According to r²SCAN+rVV10, orthorhombic TiSi(001) deposited on rhombohedral KDyS2(10-14) (remark: this method failed a lab check: work of separation) has a work of separation of 0.801 J/m².